Ca2 Pb2 Sb2 Se1 [I4/mmm]; WC; unit cell volume (14 atoms): 463.4 Å³; volume per atom: 33.10 Å³
stannite Cu2CdSiTe4 [I-42m]; GGA-PBEsol; unit cell volume (16 atoms): 436.4 Å³
Sb1 Te2 [P-3m1]; vdW-DF-cx; cell volume V (Z = 1): 93.36 Å³
YGaSe2 [R-3m]; r²SCAN+rVV10; volume of the unit cell (hexagonal axes, Z = 3): 312.2 Å³